First-principles data

1. Ca3Pd4Ga7 (space group C2/m): r²SCAN free-carrier plasma frequency 3.96 eV, Fermi velocity vF (rms) 5.72 ×10⁵ m/s, product of resistivity and mean free path 19.0 ×10⁻¹⁶ Ω m², min. plasma freq. 3.00 eV, max. plasma freq. 4.96 eV, best-axis ρλ 12.4 ×10⁻¹⁶ Ω m²
2. Sc₂ZrN (space group No. 71): r²SCAN free-carrier plasma frequency 3.34 eV, Fermi velocity vF (rms) 3.27 ×10⁵ m/s, product of resistivity and mean free path 15.0 ×10⁻¹⁶ Ω m², min. plasma freq. 2.73 eV, max. plasma freq. 3.84 eV, best-axis ρλ 12.0 ×10⁻¹⁶ Ω m²
3. Y₂RuGe₂ (space group No. 12): r²SCAN free-carrier plasma frequency 1.98 eV, Fermi velocity vF (rms) 2.52 ×10⁵ m/s, product of resistivity and mean free path 35.1 ×10⁻¹⁶ Ω m², min. plasma freq. 1.65 eV, max. plasma freq. 2.24 eV, best-axis ρλ 27.0 ×10⁻¹⁶ Ω m²
4. Ca₂Mg₂Cu (space group No. 72): r²SCAN free-carrier plasma frequency 4.03 eV, Fermi velocity vF (rms) 4.96 ×10⁵ m/s, product of resistivity and mean free path 16.6 ×10⁻¹⁶ Ω m², min. plasma freq. 3.48 eV, max. plasma freq. 4.64 eV, best-axis ρλ 12.8 ×10⁻¹⁶ Ω m²
5. WMnPd₁₄ (space group No. 123): r²SCAN free-carrier plasma frequency 3.86 eV, Fermi velocity vF (rms) 3.13 ×10⁵ m/s, product of resistivity and mean free path 12.5 ×10⁻¹⁶ Ω m², min. plasma freq. 3.35 eV, max. plasma freq. 4.09 eV, best-axis ρλ 11.7 ×10⁻¹⁶ Ω m²
6. NiRh₃Pt₄ (space group No. 139): r²SCAN free-carrier plasma frequency 6.18 eV, Fermi velocity vF (rms) 4.14 ×10⁵ m/s, product of resistivity and mean free path 6.09 ×10⁻¹⁶ Ω m², min. plasma freq. 5.75 eV, max. plasma freq. 6.38 eV, best-axis ρλ 5.79 ×10⁻¹⁶ Ω m²
7. La2Au4ZnGe3 (space group P-4m2): r²SCAN free-carrier plasma frequency 4.39 eV, Fermi velocity vF (rms) 6.58 ×10⁵ m/s, product of resistivity and mean free path 18.1 ×10⁻¹⁶ Ω m², min. plasma freq. 3.69 eV, max. plasma freq. 4.70 eV, best-axis ρλ 15.4 ×10⁻¹⁶ Ω m²
8. Y2Mg7 (space group Cmcm): r²SCAN free-carrier plasma frequency 3.03 eV, Fermi velocity vF (rms) 3.94 ×10⁵ m/s, product of resistivity and mean free path 22.9 ×10⁻¹⁶ Ω m², min. plasma freq. 2.86 eV, max. plasma freq. 3.16 eV, best-axis ρλ 22.7 ×10⁻¹⁶ Ω m²